Calculated properties

## In$_{3}$AlGa$_{2}$Se$_{6}$ in No. 8
PBEsol+D3(BJ) results
remark: doubtful: it relaxed to a cell whose proportions differ from the given one's by over 8%
volume of the unit cell (24 atoms): 542.2 Å³